Calculated properties

Within PBEsol+SOC, cubic Ag3Pt [Pm-3m] is found to have a (1/ρ)(dρ/dT) at 300 K of 0.35 % per K, an electrical resistivity at 77 K of 0.61 uOhm cm, a lowest 8 nm nanowire resistivity among the three axes at 300 K of 15 uOhm cm, a current-weighted electron mean free path at 300 K of 35 nm, a Drude scattering time τ at 300 K of 34 fs and an electronic thermal conductivity from the Wiedemann–Franz law at 300 K of 230 W/(m K).